FePd8Cu2 (C2/m)
functional: DFT (PBEsol)
unit cell volume (22 atoms): 304.4 Å³
volume per atom: 13.83 Å³

Ba3GeS5 (P-43m, cubic)
functional: PBEsol+D3
unit cell volume (9 atoms): 279.1 Å³

Ti3SiO (Cmcm)
functional: r2SCAN meta-GGA
unit cell volume (Z = 4): 259.2 Å³

CaMg2CdTe3Se (Fmm2, orthorhombic)
functional: r2SCAN meta-GGA
unit cell volume (Z = 4): 872.1 Å³
volume per atom: 27.25 Å³

TlHgCl3 (Pnma, orthorhombic)
functional: r2SCAN meta-GGA
unit cell volume (20 atoms): 570.6 Å³

In2Zr4N5 (P-3m1)
functional: r2SCAN meta-GGA
unit cell volume (11 atoms): 165.1 Å³

γ-WO3
functional: r2SCAN meta-GGA
unit cell volume (Z = 8): 429.1 Å³

YRh3Bi2 (P6/mmm, hexagonal)
functional: rev-vdW-DF2
unit cell volume: 131.0 Å³
number of atoms in the cell: 6
volume per atom: 21.83 Å³